First-principles data

At the r2SCAN+rVV10 level, TlCr2Te4 [R-3m, rhombohedral] shows an energy above hull of 12 meV/atom, a cohesive energy of 3.24 eV/atom, a states at Fermi level of 0.30 per eV per atom, an unenhanced Sommerfeld coefficient of 4.97 mJ/(mol K²), a density of 7.16 g/cm³ and a formation energy with spin-orbit coupling of -0.386 eV/atom.